Computed values

When C9H6FeO8 (P-1) is calculated with r2SCAN+rVV10, the iron 3d occupation number per atom is 6.8, the occupied Fe 3d band centre relative to the VBM is -2.68 eV, the hydrogen 1s occupation number per atom is 0.6, the occupied H 1s band centre relative to the VBM is -5.35 eV, the carbon 2p occupation number per atom is 2.3 and the occupied C 2p band centre relative to the VBM is -6.01 eV.
When K3Ce3InSe8 (R-3m) is calculated with r2SCAN+rVV10, the potassium 3p occupation number per atom is 6.0, the occupied K 3p band center relative to the Fermi level is -13.82 eV, the cerium 5d occupation number per atom is 1.9, the cerium 4f occupation number per atom is 1.2 and the indium 5s occupation number per atom is 1.0.
We ran r²SCAN on TiWIr₆ (P4/mmm) and found that its titanium 3d occupation number per atom is 2.8, its occupied Ti 3d band center relative to the Fermi level is -2.99 eV, its tungsten 5d occupation number per atom is 4.8, its occupied W 5d band center relative to the Fermi level is -4.12 eV, its iridium 5d occupation number per atom is 7.9 and its occupied Ir 5d band center relative to the Fermi level is -3.75 eV.
When C₁₆H₃₆Cu₂F₁₂N₆O₄P₂ (P-1) is calculated with r2SCAN+rVV10, the carbon 2p occupation number per atom is 2.8, the occupied C 2p band centre relative to the VBM is -5.90 eV, the phosphorus 3p occupation number per atom is 0.8, the occupied P 3p band centre relative to the VBM is -9.08 eV, the oxygen 2p occupation number per atom is 4.8 and the occupied O 2p band centre relative to the VBM is -3.91 eV.
We ran r²SCAN on Y₃AlN (Cmcm) and found that its yttrium 4d occupation number per atom is 1.8, its occupied Y 4d band center relative to the Fermi level is -1.89 eV, its aluminum 3p occupation number per atom is 2.5, its occupied Al 3p band center relative to the Fermi level is -1.39 eV, its nitrogen 2p occupation number per atom is 4.1 and its occupied N 2p band center relative to the Fermi level is -3.51 eV.
When Ti₆NiGa₂ (P-62m) is calculated with r²SCAN, the gallium 4p occupation number per atom is 2.7 and the occupied Ga 4p band center relative to the Fermi level is -2.27 eV.
We ran r²SCAN on SrCa₃(CO₃)₄ (R32) and found that its carbon 2p occupation number per atom is 1.4, its occupied C 2p band centre relative to the VBM is -5.92 eV, its oxygen 2p occupation number per atom is 4.9 and its occupied O 2p band centre relative to the VBM is -3.07 eV.
We ran r²SCAN on Rb₃BaBi(P₂O₇)₂ (P2₁) and found that its rubidium 4p occupation number per atom is 6.0, its occupied Rb 4p band centre relative to the VBM is -8.55 eV, its barium 5p occupation number per atom is 5.9, its occupied Ba 5p band centre relative to the VBM is -10.07 eV, its bismuth 6s occupation number per atom is 1.8 and its occupied Bi 6s band centre relative to the VBM is -7.76 eV.
When ScCu4Si2 (R-3m) is calculated with r²SCAN, the scandium 3d occupation number per atom is 1.9, the occupied Sc 3d band center relative to the Fermi level is -2.08 eV, the copper 3d occupation number per atom is 9.7, the occupied Cu 3d band center relative to the Fermi level is -3.51 eV, the silicon 3p occupation number per atom is 3.6 and the occupied Si 3p band center relative to the Fermi level is -3.49 eV.
We ran r²SCAN on Ba₄IrSn (C2/c) and found that its barium 5p occupation number per atom is 6.0, its occupied Ba 5p band center relative to the Fermi level is -14.24 eV, its iridium 5d occupation number per atom is 8.8, its occupied Ir 5d band center relative to the Fermi level is -2.05 eV, its tin 5s occupation number per atom is 1.7 and its occupied Sn 5s band center relative to the Fermi level is -6.58 eV.
When ZnSnTeO₆ (P321) is calculated with r²SCAN, the tellurium 5s occupation number per atom is 0.7, the occupied Te 5s band centre relative to the VBM is -9.44 eV, the tellurium 5p occupation number per atom is 1.2, the occupied Te 5p band centre relative to the VBM is -5.19 eV, the oxygen 2p occupation number per atom is 5.1 and the occupied O 2p band centre relative to the VBM is -2.43 eV.
We ran r²SCAN on Ca₃Pd₂Ga₇ (R-3m) and found that its palladium 4d occupation number per atom is 9.4, its occupied Pd 4d band center relative to the Fermi level is -3.31 eV, its gallium 4s occupation number per atom is 1.2, its occupied Ga 4s band center relative to the Fermi level is -6.39 eV, its gallium 4p occupation number per atom is 2.4 and its occupied Ga 4p band center relative to the Fermi level is -3.14 eV.